Calculated properties

According to Stillinger-Weber (force field), Hg₃S₂Se in Cm has a unit cell volume (Z = 4) of 625.8 Å³ and a volume per atom of 26.07 Å³.